NiGa2 in I4/mmm | r2SCAN | E_f -0.34 eV per atom
MnP3 in Pnma | r2SCAN | E_f -0.35 eV per atom; vs measured: MnP3 (phase not stated): formation enthalpy = -51 kcal/mol (298 K)
CuNiFeKrS₄ in P1, #1 | r2SCAN+rVV10 | E_f -0.37 eV per atom
1T-vanadium(II) chloride | SCAN | E_f -1.78 eV per atom; vs measured: formation enthalpy = -452 kJ/mol (298 K)